{"formula": "Ca2ZrO4", "sg": "Pbam", "xc": "DFT (r2SCAN)", "volume of the conventional unit cell [Å³]": 185.2, "number of atoms in the cell": 14, "volume per atom [Å³]": 13.23}
{"formula": "Zn3CdSn8", "sg": "Pm-3m", "xc": "HISS", "unit cell volume [Å³]": 310.1, "number of formula units Z": 1}
{"formula": "Sr2MgAl2In", "sg": "Cm", "xc": "MACE-MPA-0 (machine-learned potential)", "volume of the unit cell (Z = 2) [Å³]": 334.4}
{"formula": "hexagonal TaAl5", "sg": "P6_322, #182", "xc": "EAM (force field)", "cell volume (Z = 2) [Å³]": 201.6}
{"formula": "1T-niobium ditelluride", "sg": "P-3m1, #164", "xc": "r2SCAN+rVV10", "unit cell volume [Å³]": 81.39, "number of formula units Z": 1}
{"formula": "elpasolite Cs2KBiF6", "xc": "r2SCAN+rVV10", "volume of the unit cell (40 atoms) [Å³]": 860.0}
{"formula": "monoclinic ordered Sr3In1.5Al0.5", "sg": "P2_1/m, #11", "xc": "DFT (r2SCAN)", "conventional cell volume [Å³]": 714.2, "number of atoms in the cell": 20, "volume per atom [Å³]": 35.71}
{"formula": "monoclinic Ac4N2SeO2", "sg": "C2/m, #12", "xc": "DFT-PBEsol", "conventional cell volume (Z = 2) [Å³]": 432.9}
{"formula": "monoclinic TeBrO3F5", "sg": "P2_1/c, #14", "xc": "r2SCAN+rVV10", "cell volume V [Å³]": 580.0, "number of formula units Z": 4, "volume per atom [Å³]": 14.50}
{"formula": "tetragonal Na3CdOF3", "sg": "P4/mmm, #123", "xc": "DFT (r2SCAN)", "volume of the unit cell [Å³]": 99.20, "number of atoms in the cell": 8}
{"formula": "Sr4CdPbP2As2", "sg": "Pm", "xc": "MACE-MPA-0 (machine-learned potential)", "cell volume (10 atoms) [Å³]": 306.2, "volume per atom [Å³]": 30.62}
{"formula": "monoclinic ScHf5N4", "sg": "C2/m, #12", "xc": "DFT-PBEsol", "conventional cell volume [Å³]": 272.2, "number of formula units Z": 2}
{"formula": "MgTiO3", "sg": "P-1", "xc": "rigid-ion Morse (force field)", "unit-cell volume (Z = 2) [Å³]": 144.4, "volume per atom [Å³]": 14.44}
{"formula": "NaCuF2", "sg": "P4/mmm", "xc": "DFT-PBE", "unit cell volume (Z = 1) [Å³]": 49.61}
{"formula": "tetragonal Pd4CoNi", "sg": "P4/nmm, #129", "xc": "PET-OMat-S (machine-learned potential)", "volume of the conventional unit cell (Z = 2) [Å³]": 167.2}
{"formula": "monoclinic CaPbP2Se6", "sg": "P2_1, #4", "xc": "r2SCAN+rVV10", "unit cell volume (Z = 2) [Å³]": 507.6}